First-principles data

According to r2SCAN meta-GGA, Pb₃Gd (Pm-3m, #221) has a unit-cell volume (Z = 1) of 115.2 Å³.

At the MS-B86bl level, GaNi₂Ti₃ (P4/mmm, #123) shows a unit-cell volume (6 atoms) of 85.10 Å³.

According to r2SCAN+rVV10, CsSbO2 (Pbcm) has a unit-cell volume of 378.7 Å³ and a number of formula units Z of 4.

According to HSE06 hybrid DFT, SnCu₂Rh (C2/m, #12) has a unit-cell volume of 115.4 Å³, a number of formula units Z of 2 and a volume per atom of 14.42 Å³.

According to GGA-PBE, InAlPBi (P3m1) has a unit-cell volume of 116.8 Å³ and a number of formula units Z of 1.

According to r2SCAN meta-GGA, NdSbTe (P4/nmm, #129) has a unit-cell volume of 180.2 Å³ and a number of formula units Z of 2.

At the HSE06 hybrid DFT level, Al₁₀TiW (P312, #149) shows a unit-cell volume (12 atoms) of 187.0 Å³ and a volume per atom of 15.58 Å³.

At the r2SCAN meta-GGA level, AgBa2GaO4 (P4/mmm) shows a unit-cell volume of 131.4 Å³ and a number of formula units Z of 1.

According to r2SCAN meta-GGA, Ca3Ni4Ga4 (I-43m) has a unit-cell volume of 393.1 Å³ and a number of atoms in the cell of 22.

At the HSE06 hybrid DFT level, Zn₂Mg₂SSeTe₂ (P-4, #81) shows a unit-cell volume of 427.8 Å³ and a number of formula units Z of 2.

At the r2SCAN meta-GGA level, PdGe2 (Pnnm) shows a unit-cell volume of 105.5 Å³, a number of formula units Z of 2 and a volume per atom of 17.59 Å³.

At the DFT-LDA level, RuW₂Ta (F-43m, #216) shows a unit-cell volume (16 atoms) of 244.1 Å³ and a volume per atom of 15.25 Å³.

At the HSEsol level, Cu₂Ta (I4/mmm, #139) shows a unit-cell volume of 81.44 Å³ and a number of formula units Z of 2.

According to r2SCAN meta-GGA, SrY2O4 (Pnma) has a unit-cell volume of 409.4 Å³ and a number of formula units Z of 4.

According to DFT-LDA, luzonite Ga₃AlAs₄ has a unit-cell volume of 177.7 Å³ and a number of atoms in the cell of 8.

At the PET-OMAD-S (machine-learned potential) level, tetragonal MoBaO₄ shows a unit-cell volume of 394.9 Å³ and a number of formula units Z of 4.